Simulation summary

We ran HSE06 with spin–orbit coupling on n-type conduction in GaCuGeS<sub>4</sub> in I-4 and found that its thermopower S with 1e+18 carriers/cm³ at 600 K is -560 uV/K, its thermopower S with 1e+19 carriers/cm³ at 600 K is -365 uV/K, its thermopower S with 1e+20 carriers/cm³ at 600 K is -191 uV/K and its thermopower S with 1e+21 carriers/cm³ at 600 K is -84 uV/K.
We ran r2SCAN with spin–orbit coupling on electrons in Lu2Ta2O7 in Fd-3m (remark: The undoped crystal's own electrons and holes change the coefficient by 10 μV/K or more up to 10²¹ per cm³ at 300 K, up to 10²¹ at 600 K and up to 10²¹ at 900 K, and the second set's often at heavier doping and lower temperature too. Those values, of which some even have their sign reversed, hang on the overlap, and on giving electrons and holes the same relaxation time. r2SCAN can close a real gap. HSE06 gives these bands no gap) and found that its thermopower S with 1e+18 carriers/cm³ at 600 K is 10 uV/K, its thermopower S with 1e+19 carriers/cm³ at 600 K is 9 uV/K, its thermopower S with 1e+20 carriers/cm³ at 600 K is 5 uV/K and its thermopower S with 1e+21 carriers/cm³ at 600 K is -32 uV/K.
We ran r2SCAN with spin–orbit coupling on free holes in Sr<sub>5</sub>Sb<sub>3</sub>F in I4/mcm (remark: The undoped crystal's own electrons and holes change the coefficient by 10 μV/K or more up to 10¹⁸ per cm³ at 900 K, and the second set's often at heavier doping and lower temperature too. Those values hang on the gap, and on giving electrons and holes the same relaxation time. r2SCAN usually makes a gap too narrow. HSE06 gives these bands a gap of 0.99 eV) and found that its thermopower S with 1e+18 carriers/cm³ at 600 K is 486 uV/K, its thermopower S with 1e+19 carriers/cm³ at 600 K is 293 uV/K, its thermopower S with 1e+20 carriers/cm³ at 600 K is 136 uV/K and its thermopower S with 1e+21 carriers/cm³ at 600 K is 49 uV/K.
When electrons in defect chalcopyrite HgGa2S4 in I-4 is calculated with r2SCAN with spin–orbit coupling, the thermopower S with 1e+18 carriers/cm³ at 600 K is -392 uV/K, the thermopower S with 1e+19 carriers/cm³ at 600 K is -203 uV/K and the thermopower S with 1e+20 carriers/cm³ at 600 K is -69 uV/K.
We ran r2SCAN with spin–orbit coupling on p-type carriers in C4H5AgN4S2 in P-1, triclinic (remark: The holes are so heavy that they may hop rather than move in bands, which the calculation assumes) and found that its thermopower S with 1e+18 carriers/cm³ at 600 K is 719 uV/K, its thermopower S with 1e+19 carriers/cm³ at 600 K is 520 uV/K, its thermopower S with 1e+20 carriers/cm³ at 600 K is 321 uV/K and its thermopower S with 1e+21 carriers/cm³ at 600 K is 113 uV/K.
We ran r2SCAN with spin–orbit coupling on free holes in tetragonal PdS (remark: The undoped crystal's own electrons and holes change the coefficient by 10 μV/K or more up to 10¹⁹ per cm³ at 300 K, up to 10²⁰ at 600 K and up to 10²¹ at 900 K, and the second set's often at heavier doping and lower temperature too. Those values, of which some even have their sign reversed, hang on the gap, and on giving electrons and holes the same relaxation time. r2SCAN usually makes a gap too narrow. HSE06 gives these bands a gap of 0.87 eV) and found that its thermopower S with 1e+18 carriers/cm³ at 600 K is -102 uV/K, its thermopower S with 1e+19 carriers/cm³ at 600 K is -74 uV/K, its thermopower S with 1e+20 carriers/cm³ at 600 K is 206 uV/K and its thermopower S with 1e+21 carriers/cm³ at 600 K is 190 uV/K.
When n-type conduction in SrBa<sub>5</sub>Te<sub>6</sub> in C2/m is calculated with r2SCAN with spin–orbit coupling, the thermopower S with 1e+18 carriers/cm³ at 600 K is -577 uV/K, the thermopower S with 1e+19 carriers/cm³ at 600 K is -380 uV/K, the thermopower S with 1e+20 carriers/cm³ at 600 K is -190 uV/K and the thermopower S with 1e+21 carriers/cm³ at 600 K is -55 uV/K.
When holes in ThPtSn in F-43m is calculated with HSE06 with spin–orbit coupling, the thermopower S with 1e+18 carriers/cm³ at 600 K is 658 uV/K, the thermopower S with 1e+19 carriers/cm³ at 600 K is 461 uV/K, the thermopower S with 1e+20 carriers/cm³ at 600 K is 271 uV/K and the thermopower S with 1e+21 carriers/cm³ at 600 K is 107 uV/K.
We ran r2SCAN with spin–orbit coupling on holes in Mg3PtO2(BO3)2 in C2/m and found that its thermopower S with 1e+18 carriers/cm³ at 600 K is 757 uV/K, its thermopower S with 1e+19 carriers/cm³ at 600 K is 559 uV/K, its thermopower S with 1e+20 carriers/cm³ at 600 K is 362 uV/K and its thermopower S with 1e+21 carriers/cm³ at 600 K is 172 uV/K.
We ran HSE06 with spin–orbit coupling on n-type conduction in Al<sub>2</sub>K<sub>2</sub>O<sub>3</sub>F<sub>2</sub> in C2/m and found that its thermopower S with 1e+18 carriers/cm³ at 600 K is -493 uV/K, its thermopower S with 1e+19 carriers/cm³ at 600 K is -298 uV/K and its thermopower S with 1e+20 carriers/cm³ at 600 K is -124 uV/K.
When free holes in PdCaBa<sub>3</sub>O<sub>6</sub> in R-3c is calculated with r2SCAN with spin–orbit coupling, the thermopower S with 1e+18 carriers/cm³ at 600 K is 713 uV/K, the thermopower S with 1e+19 carriers/cm³ at 600 K is 515 uV/K, the thermopower S with 1e+20 carriers/cm³ at 600 K is 319 uV/K and the thermopower S with 1e+21 carriers/cm³ at 600 K is 141 uV/K.
When n-type conduction in SnZnLa in P6<sub>3</sub>/mmc is calculated with r2SCAN with spin–orbit coupling (remark: The undoped crystal's own electrons and holes change the coefficient by 10 μV/K or more up to 10²¹ per cm³ at 300 K, up to 10²¹ at 600 K and up to 10²¹ at 900 K, and the second set's often at heavier doping and lower temperature too. Those values hang on the overlap, and on giving electrons and holes the same relaxation time. r2SCAN can close a real gap. HSE06 gives these bands no gap), the thermopower S with 1e+18 carriers/cm³ at 600 K is -38 uV/K, the thermopower S with 1e+19 carriers/cm³ at 600 K is -38 uV/K, the thermopower S with 1e+20 carriers/cm³ at 600 K is -39 uV/K and the thermopower S with 1e+21 carriers/cm³ at 600 K is -32 uV/K.
We ran r2SCAN with spin–orbit coupling on n-type conduction in Sr<sub>6</sub>ScGaB<sub>6</sub>O<sub>18</sub> in R-3 (remark: The electrons are so heavy that they may hop rather than move in bands, which the calculation assumes) and found that its thermopower S with 1e+18 carriers/cm³ at 600 K is -806 uV/K, its thermopower S with 1e+19 carriers/cm³ at 600 K is -608 uV/K, its thermopower S with 1e+20 carriers/cm³ at 600 K is -409 uV/K and its thermopower S with 1e+21 carriers/cm³ at 600 K is -205 uV/K.
When n-type conduction in Sn<sub>2</sub>SeS<sub>3</sub> in Pm is calculated with HSE06 with spin–orbit coupling, the thermopower S with 1e+18 carriers/cm³ at 600 K is -639 uV/K, the thermopower S with 1e+19 carriers/cm³ at 600 K is -441 uV/K, the thermopower S with 1e+20 carriers/cm³ at 600 K is -249 uV/K and the thermopower S with 1e+21 carriers/cm³ at 600 K is -88 uV/K.
When n-type conduction in CuSbF<sub>6</sub> in Fm-3m is calculated with HSE06 with spin–orbit coupling, the thermopower S with 1e+18 carriers/cm³ at 600 K is -238 uV/K, the thermopower S with 1e+19 carriers/cm³ at 600 K is -270 uV/K and the thermopower S with 1e+20 carriers/cm³ at 600 K is -132 uV/K.
We ran HSE06 with spin–orbit coupling on free holes in Ni<sub>3</sub>Cs<sub>2</sub>Se<sub>4</sub> in Fmmm and found that its thermopower S with 1e+18 carriers/cm³ at 600 K is 672 uV/K, its thermopower S with 1e+19 carriers/cm³ at 600 K is 474 uV/K, its thermopower S with 1e+20 carriers/cm³ at 600 K is 276 uV/K and its thermopower S with 1e+21 carriers/cm³ at 600 K is 88 uV/K.